DFT results

crystal, symmetry, method, Vzz at the K nucleus [×10²¹ V/m²], ηQ(K), magnitude of e²qQ/h at the K site [MHz], frequency of the uppermost K NQR line [MHz], Vzz at the Ce nucleus [×10²¹ V/m²], ηQ(Ce)
K2CeI4Cl2, C2/m, r2SCAN+rVV10, -1.15, 0.02, 1.68, 0.840, -11.4, 0.09